Computed values

MnRuSb₆(001) in C2/m, slab: large by r²SCAN → CO adsorption energy (r2SCAN) -0.90 eV